Calculations on Te-site Br in a sheet of TeZr (substituted fraction x = 1/18) with DFT (r2SCAN) (remark: doubtful) yield a workfunction of 3.65 eV.
With DFT (r2SCAN), we obtain for the (1 0 0) facet of tetragonal Ca2FeGe4Ni3 in P-4m2, No. 115 (terminated by CaNi2Ge2 over CaFeNiGe2) a workfunction of 3.92 eV.
With DFT (r2SCAN), we obtain for the (10-10) facet of hexagonal As2NiY2 in P63/mmc, No. 194 (terminated by As (out of Y2As) over 2 Y (out of Y2As) and Ni2As2) a workfunction of 3.84 eV.
With DFT (r2SCAN), we obtain for the (2 0 1) facet of tetragonal CoNb4Si in P4/mcc, No. 124 (spin-paired calculation) a workfunction of 3.97 eV.